Computed values

compound	symmetry	method	result
Pt3Ag	P-6m2	GGA-PBEsol	unit cell volume 61.51 Å³; number of formula units Z 1; volume per atom 15.38 Å³
In5 P2 Sb3	Immm	r²SCAN	unit cell volume 504.8 Å³; number of formula units Z 2
Li2 O1	Pn3̄m	GGA-PBEsol	cell volume (Z = 2) 70.85 Å³; volume per atom 11.81 Å³
LiPb2ReO6	Fm-3m	GGA-PBEsol	unit-cell volume 489.1 Å³; number of atoms in the cell 40
Te2V2O9	Fdd2	PET-MAD-S 1.6 (machine-learned potential)	conventional cell volume (Z = 8) 1379 Å³
BeAl2Te4	I-4	PET-OMat-S (machine-learned potential)	cell volume (Z = 2) 413.3 Å³
ordered Si₀.₅Ge₀.₅	Pm	r²SCAN	unit cell volume (8 atoms) 171.1 Å³; volume per atom 21.39 Å³
C1 N1 Nb2	Imm2	GGA-PBEsol	conventional cell volume 87.53 Å³; number of formula units Z 2; volume per atom 10.94 Å³
MgHgS2	C2/c	DFT-LDA	volume of the unit cell (16 atoms) 313.8 Å³
Ca1 La1 S1 Se1	P4mm	HSE	volume of the unit cell 206.5 Å³; number of atoms in the cell 8
Al2 Co2 Ni3	C2/m	GGA-PBEsol	volume of the conventional unit cell 155.5 Å³; number of atoms in the cell 14
Co1 In1 Pd4	Pm	GGA-PBEsol	unit cell volume 88.83 Å³; number of formula units Z 1
rock-salt VC	Fm3̄m	GGA-PBE	unit cell volume 71.67 Å³; number of atoms in the cell 8
Cu1 Sb1 Te2	Pnma	HSE06+D3	unit cell volume 432.8 Å³; number of formula units Z 4; volume per atom 27.05 Å³
Cs1 Gd1 Te2	P6₃/mmc	GGA-PBEsol	cell volume 307.8 Å³; number of atoms in the cell 8
Cu1 In3 K2 Se6	C2/c	rVV10	unit cell volume 2897 Å³; number of formula units Z 8
LiRa2ReO6	Fm-3m	HSE	unit cell volume 567.6 Å³; number of atoms in the cell 40
Be2Si2NAs3	C2	GGA-PBEsol	conventional cell volume 247.9 Å³; number of formula units Z 2
Ti3Ru3AlGe2	P-62m	r²SCAN	unit-cell volume 130.8 Å³; number of formula units Z 1; volume per atom 14.53 Å³
C4 Ge3 Ti1	P3m1	PET-MAD-S 1.6 (machine-learned potential)	conventional cell volume 98.27 Å³; number of atoms in the cell 8
Y2RuGa3	R-3m	r²SCAN	unit cell volume (hexagonal axes, 18 atoms) 333.4 Å³
Zr4ZnGa	I422	DFT-LDA	volume of the unit cell 227.3 Å³; number of formula units Z 2
In2Ga3AlAs6	Cm	MACE-MPA-0+D3(BJ) (machine-learned potential)	unit cell volume (Z = 2) 593.8 Å³
In1 S2 Sb1 Se1	P2₁/m	HSE06+D3	unit cell volume 270.6 Å³; number of atoms in the cell 10
Co2Ni2SiGe	P3m1	PET-OMat-S (machine-learned potential)	unit cell volume (6 atoms) 67.35 Å³
Ni3 Ti1	P6₃/mmc	PET-OMat-S (machine-learned potential)	unit-cell volume 93.39 Å³; number of atoms in the cell 8; volume per atom 11.67 Å³
Al20 La1 Ti2	Fd3̄m	vdW-DF3-opt2	volume of the conventional unit cell (Z = 8) 3180 Å³
N2 S1 Sn2	P6₃/mmc	PET-OMAD-S (machine-learned potential)	unit cell volume (10 atoms) 148.7 Å³; volume per atom 14.87 Å³
Mn3 Rh1 Zr4	Pmmm	r²SCAN	cell volume 146.0 Å³; number of formula units Z 1
Nb1 W3	Cmcm	PET-OMAD-S (machine-learned potential)	unit cell volume 257.6 Å³; number of atoms in the cell 16; volume per atom 16.10 Å³
Fe2 Mg1 O3	Cmcm	r²SCAN+U	cell volume 277.9 Å³; number of atoms in the cell 24; volume per atom 11.58 Å³
C1 Hf2 Si1	P6₃/mmc	HSE12	conventional cell volume (Z = 2) 123.4 Å³